Simulation summary

Compound	Space group	System	Method	Mean-field Curie temperature from disordered spins [K]
Fe4Cu3LiO12	Im-3	transition: Curie	r2SCAN disordered spins, mean field	1470